First-principles data

| Formula | Symmetry | Functional | Result |
|---|---|---|---|
| Sr2Pd4InBi3 | P-4m2 | r²SCAN+rVV10 | C_abs/V of a small sphere in water (400–700 nm) 30 μm²/μm³; C_abs/V of a small sphere in water (700–1350 nm) 5.9 μm²/μm³ |
| La3Pt7Au2 | R-3m, No. 166 | DFT-r2SCAN | single-crystal elastic constant C11 241 GPa; single-crystal elastic constant C12 127 GPa; single-crystal elastic constant C13 108 GPa; single-crystal elastic constant C33 256 GPa; single-crystal elastic constant C44 37.4 GPa; single-crystal elastic constant C14 9.0 GPa |